Formula & Space group & Theory & Remark & Configurational energy (F-43m ordering taken as zero) [meV atom⁻¹] \\
\hline
tetragonal MgScCuZn & P4/nmm & r²SCAN & doubtful & 51.14 \\